DFT results

## LiSnN in C2/m, 119Sn Mössbauer effect
r²SCAN+rVV10 results
δ(Sn) relative to CaSnO3 or SnO2: 2.06 mm/s
quadrupolar splitting for Sn: 1.99 mm/s
V_zz at the Sn nucleus: -23.4 ×10²¹ V/m²
electric field gradient asymmetry η at the tin nucleus: 0.38

## Au8Sn2Bi in C2/m, 119Sn Mössbauer effect
r2SCAN meta-GGA results
δ(Sn) relative to CaSnO3 or SnO2: 2.24 mm/s
quadrupolar splitting for Sn: 0.54 mm/s
V_zz at the Sn nucleus: -5.89 ×10²¹ V/m²
electric field gradient asymmetry η at the tin nucleus: 0.86

## Ba4BiSn3O12 in Im-3m, 119Sn Mössbauer effect
r2SCAN meta-GGA results
δ(Sn) relative to CaSnO3 or SnO2: 0.27 mm/s
quadrupolar splitting for Sn: 0.39 mm/s
V_zz at the Sn nucleus: -4.71 ×10²¹ V/m²
electric field gradient asymmetry η at the tin nucleus: 0.00

## HfNbSn4 in I4/mcm, 119Sn Mössbauer effect
r2SCAN meta-GGA results
δ(Sn) relative to CaSnO3 or SnO2: 2.07 mm/s
quadrupolar splitting for Sn: 1.98 mm/s
V_zz at the Sn nucleus: -23.7 ×10²¹ V/m²
electric field gradient asymmetry η at the tin nucleus: 0.25

## SrSnGe in P3m1, 119Sn Mössbauer effect
r2SCAN meta-GGA results
δ(Sn) relative to CaSnO3 or SnO2: 2.07 mm/s
quadrupolar splitting for Sn: 0.95 mm/s
V_zz at the Sn nucleus: -11.4 ×10²¹ V/m²
electric field gradient asymmetry η at the tin nucleus: 0.00

## Ni3Sn in P63/mmc, 119Sn Mössbauer effect
r2SCAN meta-GGA results
δ(Sn) relative to CaSnO3 or SnO2: 1.30 mm/s
quadrupolar splitting for Sn: 0.11 mm/s
V_zz at the Sn nucleus: -1.38 ×10²¹ V/m²
electric field gradient asymmetry η at the tin nucleus: 0.00

## CuIn3Sn in C2/m, 119Sn Mössbauer spectrum
r2SCAN meta-GGA results
δ(Sn) relative to CaSnO3 or SnO2: 2.51 mm/s
quadrupolar splitting for Sn: 0.44 mm/s
V_zz at the Sn nucleus: -5.25 ×10²¹ V/m²
electric field gradient asymmetry η at the tin nucleus: 0.04